DFT results

With r2SCAN with HSE06 band edges, we obtain for H at an interstitial site in monoclinic lanthanum calcium oxoborate (Cm) (in the growth that favours it most) an E_f(q = +1, EF = E_VBM) of -1.67 eV and an E_f(q = -1, EF = E_VBM) of 5.25 eV.

With r2SCAN+rVV10, we obtain for hexagonal Ta2GaC(0001)/cubic LiBr(100) (remark: this method failed a lab check: work of separation) a work per unit area to separate the interface into two free surfaces of 0.60 J/m².

With r2SCAN, we obtain for Au4Ga3Sb3 (P3m1) an elastic modulus c11 of 106 GPa, an elastic modulus c12 of 74.1 GPa, an elastic modulus c13 of 73.3 GPa, an elastic modulus c33 of 114 GPa, an elastic modulus c44 of 6.7 GPa and an elastic modulus c14 of -2.9 GPa.

Calculations on rhombohedral AgNa2BiBr6 (R3) with r2SCAN yield an E_f of -1.3 eV/atom.